Calculated properties

Compound	Space group	Method	Plasmonic quality factor −ε1/ε2 at 633 nm	Opaque-surface solar absorptance α_sol [%]	Daylight transmittance of a 10 nm film [%]	Width of the photon-energy range with hyperbolic dispersion [eV]	⟨ε2^inter⟩ (800–2500 nm)
terbium nickel carbide (Tb₂Ni₅C₃)	#127	r2SCAN	0.21	49	37	0.00	33